First-principles data

At the r²SCAN+rVV10 level, AgSc2Se4 [Fd-3m, cubic] shows a C11 of 73.1 GPa, a C12 of 60.3 GPa and a C44 of 16.4 GPa.
According to r²SCAN+rVV10, K3ScSb2 [Ibam, orthorhombic] has a C44 of 8.2 GPa, a C55 of 10.1 GPa and a C66 of 9.1 GPa.
According to r²SCAN, Sr10Si10O [Immm] has a C11 of 99.5 GPa, a C12 of 23.3 GPa, a C13 of 25.5 GPa, a C22 of 108 GPa, a C23 of 23.6 GPa and a C33 of 88.2 GPa.
At the r²SCAN level, ZrTi4S8 [R-3m, rhombohedral] shows a C11 of 161 GPa, a C12 of 35.3 GPa, a C13 of 44.4 GPa, a C33 of 119 GPa, a C44 of 52.3 GPa and a C14 of -15.6 GPa.
At the r²SCAN+rVV10 level, TaVSe4 [C2/m, monoclinic] shows a C46 of -16.7 GPa.
According to r²SCAN+rVV10, hexagonal GeSb2Te4 [R-3m] has a C11 of 85.1 GPa, a C12 of 18.1 GPa, a C13 of 19.2 GPa, a C33 of 38.3 GPa, a C44 of 25.5 GPa and a C14 of 12.2 GPa.
According to r²SCAN, ZrTa4 [I4/m, tetragonal] has a C11 of 232 GPa, a C12 of 129 GPa, a C13 of 136 GPa, a C33 of 241 GPa, a C44 of 53.5 GPa and a C66 of 50.9 GPa.
According to r²SCAN, RhCuGa2 [Cmme, orthorhombic] has a C11 of 296 GPa, a C12 of 98.1 GPa, a C13 of 110 GPa, a C22 of 292 GPa, a C23 of 104 GPa and a C33 of 302 GPa.